orthorhombic Zr2Ti [Cmcm] by DFT (r2SCAN) → B_0 100 GPa
monoclinic BaSi4O9 [C2], on the lattice of PbSi4O9 by hybrid DFT (HSE06) → B_0 169 GPa
Cr3Si-type V3Ni by r2SCAN+rVV10 → B_0 209 GPa
orthorhombic Rb2PdO2 [Immm] by SevenNet-0 (machine-learned potential) → B_0 43 GPa
rhombohedral Y3Mn2Co7 [R-3m] by DFT (r2SCAN) → B_0 118 GPa
Ba4OF6 [P-42m] by DFT (r2SCAN) → B_0 53 GPa
orthorhombic La3Pt2Ag2Ge4 [Immm] by DFT (r2SCAN) → B_0 97 GPa
tetragonal Li4OCl2 [I4/mmm] by DFT (r2SCAN) → B_0 44 GPa
cubic Mo2Mn21C6 [Fm-3m] by DFT (r2SCAN) → B_0 154 GPa
trigonal Ti3FeCo2 [P-3m1] by DFT (r2SCAN) → B_0 152 GPa
BaCoIrP2 [I-4m2] by DFT (r2SCAN) → B_0 103 GPa
MnTaMoO6 [P42nm] by r2SCAN+U → B_0 187 GPa
Mn2GaCr3S8 [R-3m] by DFT (r2SCAN) → B_0 88 GPa
HoAuIn [P-62m] by DFT (PBEsol) → B_0 98 GPa
tetragonal SmAuBi2 [P4/nmm] by r2SCAN+rVV10 → B_0 72 GPa
rhombohedral Sc4Cu2AgGa [R-3m] by DFT (r2SCAN) → B_0 92 GPa